Simulation summary

compound & space group & functional & DOS at the Fermi level (SOC included) [per eV per atom] \\
\hline
CaAu$_8$Ga$_4$ & I4/mmm, #139 & DFT-r2SCAN & 0.32 \\